Q: What does r²SCAN+rVV10 give for KC6O3NH2Cl2 (P-1)?
A: The E_hull is 484 meV per atom, the cohesive energy per atom is 4.92 eV per atom and the crystal density is 2.00 g/cm³.

Task: estimate the DFT (r2SCAN) result for Rb2LiPO4 (Cmc21).
Answer: E_hull 0.0 meV per atom, cohesive energy per atom 4.68 eV per atom and crystal density 3.64 g/cm³

Q: What does r²SCAN+rVV10 give for CsPuBr6 (R-3m)?
A: The E_hull is 82 meV per atom, the cohesive energy per atom is 3.16 eV per atom, the crystal density is 4.87 g/cm³ and the formation enthalpy with spin-orbit coupling is -1.525 eV per atom.

Task: estimate the DFT (r2SCAN) result for Y(SeO3)F (P21/m).
Answer: E_hull 11 meV per atom, cohesive energy per atom 5.25 eV per atom and crystal density 3.88 g/cm³

Task: estimate the DFT (r2SCAN) result for CaHfO3 (P4mm).
Answer: E_hull 131 meV per atom, cohesive energy per atom 6.92 eV per atom, crystal density 6.40 g/cm³ and formation enthalpy with spin-orbit coupling -3.521 eV per atom
When CaHfO3 (Pnma) is measured, the formation enthalpy is -425.1 kcal/mol (298 K).

Q: What does r²SCAN+rVV10 give for C26H24CoN2O12 (P-1)?
A: The E_hull is 161 meV per atom, the cohesive energy per atom is 5.14 eV per atom and the crystal density is 1.65 g/cm³.

Q: What does DFT (r2SCAN) give for AgSc5S8 (F-43m)?
A: The E_hull is 31 meV per atom, the cohesive energy per atom is 5.28 eV per atom and the crystal density is 3.17 g/cm³.

Q: What does r²SCAN+rVV10 give for C17H11AuClN5Pt (Cmc21)?
A: The E_hull is 295 meV per atom, the cohesive energy per atom is 5.26 eV per atom, the crystal density is 2.86 g/cm³ and the formation enthalpy with spin-orbit coupling is 0.077 eV per atom.

Q: What does r²SCAN+rVV10 give for Rb2LiNbS4 (P-1)?
A: The E_hull is 0.0 meV per atom, the cohesive energy per atom is 4.23 eV per atom and the crystal density is 2.98 g/cm³.

Task: estimate the DFT (r2SCAN) result for MgP4O11 (Cmce).
Answer: E_hull 0.0 meV per atom, cohesive energy per atom 5.31 eV per atom and crystal density 2.51 g/cm³

Task: estimate the DFT (r2SCAN) result for SrCu2CdF8 (I-4).
Answer: E_hull 82 meV per atom, cohesive energy per atom 4.01 eV per atom and crystal density 4.97 g/cm³

Task: estimate the r²SCAN+rVV10 result for Pb2USe4 (Pbam).
Answer: E_hull 28 meV per atom, cohesive energy per atom 4.30 eV per atom, crystal density 7.64 g/cm³ and formation enthalpy with spin-orbit coupling -0.948 eV per atom

Task: estimate the DFT (r2SCAN) result for Ba4Zr3TiO12 (P4/mmm).
Answer: E_hull 12 meV per atom, cohesive energy per atom 6.74 eV per atom and crystal density 6.14 g/cm³

Q: What does r²SCAN+rVV10 give for Ca4BiSbO (I4mm)?
A: The E_hull is 0.0 meV per atom, the cohesive energy per atom is 4.25 eV per atom, the crystal density is 4.68 g/cm³ and the formation enthalpy with spin-orbit coupling is -1.808 eV per atom.

Task: estimate the r²SCAN+rVV10 result for C4H22Cl3NdO10 (P-1) (remark: 4f levels left out).
Answer: E_hull 67 meV per atom and crystal density 2.16 g/cm³

Task: estimate the r²SCAN+rVV10 result for Li2Ba2BiP (P-6m2).
Answer: E_hull 38 meV per atom, cohesive energy per atom 3.33 eV per atom, crystal density 5.02 g/cm³ and formation enthalpy with spin-orbit coupling -1.028 eV per atom

Task: estimate the r²SCAN+U result for Cs2TlVOF5 (I4mm).
Answer: E_hull 0.0 meV per atom, crystal density 5.43 g/cm³ and formation enthalpy with spin-orbit coupling -2.798 eV per atom

Q: What does DFT (r2SCAN) give for Nd4B4O11F2 (C2/c) (remark: 4f levels left out)?
A: The E_hull is 0.0 meV per atom and the crystal density is 6.07 g/cm³.

Q: What does r²SCAN+rVV10 give for PbIn6Cl8 (R-3)?
A: The E_hull is 58 meV per atom, the cohesive energy per atom is 3.01 eV per atom, the crystal density is 4.11 g/cm³ and the formation enthalpy with spin-orbit coupling is -1.017 eV per atom.

Q: What does DFT (r2SCAN) give for BiMg2MnO6 (R3)?
A: The E_hull is 104 meV per atom, the cohesive energy per atom is 4.66 eV per atom, the crystal density is 6.17 g/cm³ and the formation enthalpy with spin-orbit coupling is -2.015 eV per atom.

Q: What does r²SCAN+rVV10 give for Pb3GeSe4 (R3m)?
A: The E_hull is 24 meV per atom, the cohesive energy per atom is 3.56 eV per atom, the crystal density is 7.42 g/cm³ and the formation enthalpy with spin-orbit coupling is -0.460 eV per atom.

Task: estimate the r²SCAN+rVV10 result for CH3NdO7S (P43) (remark: 4f levels left out).
Answer: E_hull 34 meV per atom and crystal density 3.68 g/cm³

Task: estimate the r²SCAN+rVV10 result for Mg3(TeO3)2Br2 (C2/m).
Answer: E_hull 10 meV per atom, cohesive energy per atom 4.26 eV per atom, crystal density 4.21 g/cm³ and formation enthalpy with spin-orbit coupling -1.899 eV per atom

Q: What does DFT (r2SCAN) give for Ba3CeTh2N6 (C2/m)?
A: The E_hull is 33 meV per atom, the cohesive energy per atom is 5.57 eV per atom, the crystal density is 7.80 g/cm³ and the formation enthalpy with spin-orbit coupling is -1.346 eV per atom.

Task: estimate the DFT (r2SCAN) result for CaPdF5 (C2/c).
Answer: E_hull 23 meV per atom, cohesive energy per atom 4.15 eV per atom and crystal density 3.72 g/cm³

Q: What does DFT (r2SCAN) give for Ca2MgIrO6 (P21/c)?
A: The E_hull is 0.0 meV per atom, the cohesive energy per atom is 5.32 eV per atom, the crystal density is 5.69 g/cm³ and the formation enthalpy with spin-orbit coupling is -2.326 eV per atom.

Q: What does r²SCAN+rVV10 give for RbBaYCl6 (P-31c)?
A: The E_hull is 82 meV per atom, the cohesive energy per atom is 4.38 eV per atom and the crystal density is 2.79 g/cm³.

Task: estimate the r²SCAN+rVV10 result for Cs3MgCd2Cl9 (P-3m1).
Answer: E_hull 4 meV per atom, cohesive energy per atom 3.26 eV per atom and crystal density 3.90 g/cm³

Task: estimate the r²SCAN+U result for RbFeMo2O8 (P-3m1).
Answer: E_hull 0.0 meV per atom and crystal density 3.63 g/cm³

Q: What does DFT (r2SCAN) give for InVO4-V?
A: The E_hull is 57 meV per atom, the cohesive energy per atom is 5.30 eV per atom and the crystal density is 5.79 g/cm³.
As measured, InVO4 (phase not stated) has a density of 4.61 g/cm³ (crystalline phase).

Task: estimate the r²SCAN+U result for K2Pu3O8(TeO3)2 (P-1).
Answer: E_hull 75 meV per atom and crystal density 6.04 g/cm³

Q: What does DFT (r2SCAN) give for PbRuF5 (C2/c)?
A: The E_hull is 64 meV per atom, the cohesive energy per atom is 4.06 eV per atom, the crystal density is 5.60 g/cm³ and the formation enthalpy with spin-orbit coupling is -2.077 eV per atom.